At the r2SCAN level, Fe3Al2 (Fdd2) shows a cell volume of 506.4 Å³, a number of atoms in the cell of 40 and a volume per atom of 12.66 Å³. At the HSE06 level, Al2 Cu1 Na1 Se4 (I$\bar{4}$) shows a conventional cell volume of 387.4 Å³ and a number of formula units Z of 2. According to r²SCAN+rVV10, Se1 Si1 (Pnma) has a cell volume of 176.5 Å³ and a number of formula units Z of 4. At the SevenNet-l3i5+D3(BJ) (machine-learned potential) level, S1 Sb1 (P$\bar{3}$m1) shows a cell volume (Z = 6) of 291.6 Å³. According to rev-vdW-DF2, In1 N1 O4 (P$\bar{1}$) has a unit-cell volume (Z = 2) of 159.4 Å³ and a volume per atom of 13.28 Å³. According to r2SCAN, antiperovskite Sr3SnO (Pm-3m) has a volume of the unit cell (Z = 1) of 136.3 Å³ and a volume per atom of 27.26 Å³. According to r²SCAN+SOC, N1 Sc2 Zr1 (Immm) has a cell volume V of 146.9 Å³ and a number of atoms in the cell of 8. According to r²SCANh, Ag1 Se1 Tl1 (P4/nmm) has a unit cell volume of 155.5 Å³, a number of formula units Z of 2 and a volume per atom of 25.91 Å³. At the r2SCAN level, Sr3Cu2Sc2O5S2 (I4/mmm) shows a unit cell volume (Z = 2) of 429.8 Å³. According to r²SCAN+U, Fe1 Mg30 Nb1 O32 (P4/mmm) has a volume of the unit cell of 604.8 Å³, a number of formula units Z of 1 and a volume per atom of 9.450 Å³. At the r2SCAN level, LaMg2Ag (R-3m) shows a cell volume V (hexagonal axes) of 891.0 Å³ and a number of atoms in the cell of 36. At the PBEsol level, P1 Ti1 (Fm$\bar{3}$m) shows a cell volume V of 119.8 Å³ and a number of formula units Z of 4. At the HSE06 level, CdP4 (P21/c) shows a cell volume (10 atoms) of 206.6 Å³. According to r2SCAN, Mg1 Ru1 Sb1 (P4/nmm) has a unit cell volume of 117.3 Å³ and a number of formula units Z of 2. At the AM05 level, As1 Li6 P1 (P$\bar{6}$m2) shows a conventional cell volume (8 atoms) of 124.0 Å³. At the r2SCAN level, Cu2 O1 Rb2 Se1 (Amm2) shows a cell volume of 341.5 Å³ and a number of formula units Z of 2. At the r²SCAN+rVV10 level, Br2 Ge1 O2 Sn1 (P4mm) shows a cell volume of 108.6 Å³ and a number of formula units Z of 1. At the r2SCAN level, Mg1 O5 Si2 (Pbam) shows a cell volume of 279.7 Å³ and a number of formula units Z of 4. According to rev-vdW-DF2, B5 In1 N6 (P$\bar{6}$2m) has a volume of the conventional unit cell of 124.1 Å³ and a number of atoms in the cell of 12. At the r²SCAN+rVV10 level, Yb2Cl3 (C2/m) shows a unit cell volume (Z = 4) of 548.8 Å³. According to r2SCAN, Ca3Zn3Ga8 (Immm) has a unit-cell volume of 527.0 Å³ and a number of atoms in the cell of 28. At the r²SCAN+rVV10 level, Cr1 Mo1 Pd8 (P4/m) (remark: not the ground state) shows a cell volume of 146.3 Å³, a number of formula units Z of 1 and a volume per atom of 14.63 Å³. According to r2SCAN, C4 Si1 V6 (Cmcm) has a volume of the unit cell of 447.0 Å³, a number of formula units Z of 4 and a volume per atom of 10.16 Å³. At the r2SCAN level, ScGaAl2N4 (Cmmm) shows a volume of the conventional unit cell of 150.7 Å³ and a number of formula units Z of 2. According to rVV10, WMo3SeTe7 (P3m1) has a cell volume of 310.6 Å³ and a number of formula units Z of 1. At the optB88-vdW level, Ir1 Si2 Ti2 (P4/mbm) shows a volume of the unit cell (Z = 2) of 148.1 Å³. At the r2SCAN level, Ag3 Mg6 Sr2 (P$\bar{6}$2m) shows a unit cell volume of 287.8 Å³ and a number of atoms in the cell of 11. At the r2SCAN level, C4 Lu1 Rh1 Sc2 (Immm) shows a cell volume V of 192.6 Å³ and a number of formula units Z of 2. According to r2SCAN, Ca1 Mg2 Sn2 Zn2 (R$\bar{3}$m) has a unit cell volume (hexagonal axes, Z = 3) of 472.1 Å³ and a volume per atom of 22.48 Å³. According to SevenNet-0 (machine-learned potential), Ge4 Lu1 V1 (F222) has a unit cell volume (Z = 4) of 415.5 Å³ and a volume per atom of 17.31 Å³. At the r2SCAN level, Hf1 Li1 O5 P1 (C2/c) shows a volume of the conventional unit cell of 396.8 Å³, a number of atoms in the cell of 32 and a volume per atom of 12.40 Å³. At the HSE06+D3 level, Sb2 Se5 Zr1 (C2/m) shows a cell volume V of 418.7 Å³ and a number of formula units Z of 2.